Calculated properties

r²SCAN run on PuPaN2Se (I4mm) finished: formation enthalpy = -1.93 eV per atom
r²SCAN run on MgAg6Au5 (C2/m) finished: imaginary dielectric function ε2 (interband only) at 0.5 eV = 109, imaginary dielectric function ε2 (interband only) at 0.75 eV = 36, imaginary dielectric function ε2 (interband only) at 1 eV = 16, imaginary dielectric function ε2 (interband only) at 1.25 eV = 9.8, imaginary dielectric function ε2 (interband only) at 1.5 eV = 6.0, imaginary dielectric function ε2 (interband only) at 2 eV = 2.6